When CsNaTiSe₃ (cesium sodium titanium selenide) in Cmcm is calculated with r²SCAN+rVV10, the hole effective mass along the c axis is 0.46 m_e, the mh* along b is 1.1 m_e and the hole effective mass along a is 12 m_e.

We ran PBEsol on zinc replacing aluminum (Zn_Al) (site 5 of 5) in Co-Ni-Cu-Al compound CoNiCu₃Al₅ in P4mm (site fraction 1/20) and found that its ΔE_sub is 0.3 eV.

When CaPdAuSi₂ (calcium palladium gold silicide) in I-4m2 is calculated with r2SCAN, the ħω_p (intraband, unscreened) is 5.43 eV, the lowest principal unscreened plasma frequency is 5.23 eV, the energy of the lowest-lying plasmon is 14.17 eV, the plasmonic quality factor −ε1/ε2 at 633 nm is 0.48, the solar absorptance of an opaque sample is 40 % and the visible light transmission (VLT) through a 10 nm film is 43 %.

When Cu₂CdSiSeS₃ in Cm (absolute temperature 300 K) is calculated with r2SCAN, the a-axis phonon thermal conductivity κph is 4.4 W/mK, the lattice thermal conductivity along the b axis is 4.3 W/mK and the κL,c is 3.6 W/mK.

We ran r2SCAN on Cu₃GeSeS₃ in Cm and found that its elastic tensor component C11 is 135 GPa, its elastic tensor component C12 is 44.5 GPa, its elastic tensor component C13 is 69.4 GPa, its elastic tensor component C22 is 129 GPa, its elastic tensor component C23 is 71.2 GPa and its elastic tensor component C33 is 111 GPa.

We ran r2SCAN on lanthanum replacing strontium (La_Sr) (15-fold site) in Sr-Pt-Sn compound Sr₃PtSn₃ in P-1 (site fraction 1/12) and found that its ΔE_sub is -0.5 eV.

We ran r2SCAN on the (100) surface plane of Li₃MgHf₁₂N₁₆ (lithium magnesium hafnium nitride) in Im-3m and found that its γ_surf is 1.6 J m⁻².

We ran r2SCAN on the V-Pd-Pt compound V₂PdPt₅ in Pbam and found that its magnitude of the spin contribution to the vanadium magnetic moment in the presence of SOC is 1.66 Bohr magnetons and its total spin moment (SOC included) is 2.81 μB per formula unit.

When the La-Sc-Zn compound LaScZn₄ in P6/mmm is calculated with r2SCAN (remark: metallic, and in good metals electrons carry most of the heat), the Wiedemann–Franz electronic thermal conductivity at 300 K is 15 W/mK, the Pugh's ratio B/G is 1.64, the longitudinal sound velocity vL is 4.69 km/s, the transverse elastic wave velocity vt is 2.72 km/s, the mean sound velocity vm is 3.02 km/s, the TD is 331 K and the minimum lattice contribution to the thermal conductivity is 0.76 W/mK.

When Ca₃Mg₆BiSb₂As₃ in P31m is calculated with sX-LDA, the calculated minimum direct energy gap is 1.082 eV and the hole effective mass (harmonic mean over directions) is 0.254 m_e.

When GeSiTe₃ in P1 is calculated with r²SCAN+rVV10, the net magnetic moment μ is 0.0 μ_B/atom.

When ZnGa₂Te₃S in P1 (absolute temperature 600 K) is calculated with r²SCAN+rVV10, the cubic anharmonic force as a percentage of the harmonic force at classical thermal displacements is 26, the four-phonon share of heat-carrying phonon scattering in per cent is 15 and the percentage of κ_lat carried by phonon coherences is 2.

We ran PBEsol on Ra₂ZrSnO₆ (radium zirconium tin oxide) in Fm-3m ((001)-plane biaxial strain: +1%) and found that its wavenumber of the lowest-lying optical phonon at the Brillouin zone centre (negative if imaginary) is 88.94 cm^-1, its average high-frequency dielectric constant is 4.817, its orientationally averaged refractive index in the long-wavelength limit is 2.195 and its birefringence (ne − no) is 0.000.

We ran r²SCAN+rVV10 on RbMnThS3 in Cmcm and found that its transport spin polarisation is -100 %.

We ran r²SCAN+rVV10 on Ag₂InCl₅ (silver indium chloride) in Cm and found that its calculated VBM–CBM gap is 1.9 eV.

When Ti3GaC in Pm-3m is calculated with r2SCAN, the incompressibility is 164 GPa.